Computed values

Q: What does r²SCAN give for Cs3RbNa2As2 in P3m1 (remark: doubtful)?
A: The hole effective mass m_h* harmonically averaged over directions is 2.535 m₀.

Q: What does vdW-DF2 give for YOBr in P4/nmm (on the lattice of SbOBr)?
A: The hole effective mass m_h* harmonically averaged over directions is 1.033 m₀.